Computed values

According to r2SCAN, Mo2CuBe3 in P63/mmc has a net magnetic moment μ of 0.00 μB per atom.

According to r2SCAN, CaC (calcium monocarbide) in Immm has an enthalpy of formation of -0.08 eV/atom.

According to r2SCAN+rVV10, Hg3SeS3 in P1 has a theoretical density of 7.54 g/cm³, a formation energy with respect to competing phases of 60 meV per atom and a cohesive energy of 2.17 eV/atom.

According to r2SCAN, La3EuO4Se2 in Pm has a mean atomic volume of 20.3 Å3/atom.

According to r2SCAN+U, Ni19O21 in C2/m has a theoretical density of 6.40 g/cm³, a formation energy with respect to competing phases of 64 meV per atom and a Fermi-level density of states of 0.16 per eV per atom.

At the HSE06 level, K2PbO3 (potassium metaplumbate) in Cmc21 shows a calculated energy gap of 2.79 eV.

At the PBE+D3(BJ) level, a sheet of In6Se5S in Cm (2 layers) shows a cleaving energy of 0.30 J/m^2.

At the MACE-MPA-0 (machine-learned potential) level, cubic Laves phase LuAl2 shows a mean atomic volume of 19.4 Å3/atom.

At the r2SCAN level, ZnMoO4 (zinc molybdenum oxide) in C2221 shows an enthalpy of formation of -1.94 eV/atom. Experiment gives ZnMoO4 (P-1) a formation enthalpy of -1139.7 kJ/mol, or -1.9687 eV/atom.

At the r2SCAN level, thortveitite-type cadmium pyrovanadate shows a theoretical density of 4.71 g/cm³, a formation energy with respect to competing phases of -41 meV per atom and a cohesive energy of 5.02 eV/atom.

At the PBE level, YInGa4N6 in Cm (+2.4% isotropic strain within the (010) plane) shows a mean atomic volume of 13.7 Å3/atom.

According to PBE, CuGaSSe in P3m1 ((11-20) in-plane biaxial strain of +1%, no out-of-plane cell relaxation) has a calculated energy gap of 0.00 eV. As measured, unstrained CuGaSSe (I-42d) has an optical gap of 1.92 eV (temperature not clearly stated, probably 77 K, absorption).